Calculated properties

When Mo2TaTi6 in No. 12 is calculated with r2SCAN, the magnetic moment is 0.00 μB per formula unit. We ran r²SCAN+U on MnSb3P6O24 in No. 1 and found that its magnetic moment is 4.00 μB per formula unit. We ran r2SCAN on MoLi2O4 in No. 122 and found that its magnetic moment is 0.00 μB per formula unit. When AgCo3Al in No. 160 is calculated with BEEF-vdW (remark: another spin order may be lower), the magnetic moment is 4.32 μB per formula unit. We ran r2SCAN on BeHf2Si in No. 31 and found that its magnetic moment is 0.00 μB per formula unit. We ran r²SCAN+rVV10 on ZnBaLi2As2 in No. 14 and found that its magnetic moment is 0.00 μB per formula unit. We ran PBE+U on CrCsGeO4 in No. 33 (remark: another spin order may be lower) and found that its magnetic moment is 3.00 μB per formula unit. When VMo2S6 in No. 12 is calculated with MGGAC (remark: another spin order may be lower), the magnetic moment is 0.63 μB per formula unit. When Zr6FeCo5 in Cmmm is calculated with r2SCAN, the magnetic moment is 5.22 μB per formula unit. We ran r2SCAN on Os2EuAs2 in No. 139 and found that its magnetic moment is 6.84 μB per formula unit. We ran TPSS on AlFeLa2O6 in No. 148 (remark: other calculations of this phase find no net moment) and found that its magnetic moment is 1.0 μB per formula unit. When RhU2Si3 in No. 191 is calculated with r2SCAN, the magnetic moment is 0.00 μB per formula unit.